Simulation summary

* NbPt (P4/nmm): DFT (r2SCAN) volume of the unit cell 67.31 Å³, number of atoms in the cell 4, volume per atom 16.83 Å³
* IrPTe (Pmn21): PET-OMat-S+D3(BJ) (machine-learned potential) volume of the unit cell (Z = 2) 113.9 Å³
* LiAgSiS3 (C2221): r²SCAN+rVV10 conventional cell volume (Z = 4) 484.1 Å³
* Sn7WO16 (C2): r²SCANh volume of the conventional unit cell (48 atoms) 564.0 Å³
* AgGaP2Se5S (P1): PBEsol+D3(BJ) unit cell volume 211.6 Å³, number of atoms in the cell 10
* Hg3AsSe4I (P63mc): r²SCAN+rVV10 conventional cell volume (Z = 2) 519.5 Å³, volume per atom 28.86 Å³
* Ge: DFT-PBE unit cell volume (8 atoms) 193.5 Å³
* G-phase Hf6Co16Ge7: DFT-PBE unit cell volume (Z = 4) 1527 Å³
* Zr3Ge (P42/n): DFT (r2SCAN) unit cell volume 675.5 Å³, number of formula units Z 8
* NiAs-type CrTe (P63/mmc): r²SCAN+rVV10 volume of the conventional unit cell (4 atoms) 93.48 Å³
* HfZrTi6Mn4 (I4/mmm): PET-OMat-S (machine-learned potential) cell volume (24 atoms) 371.0 Å³, volume per atom 15.46 Å³
* CrRuFeGa (F-43m): DFT-PBEsol unit-cell volume (Z = 4) 194.8 Å³, volume per atom 12.17 Å³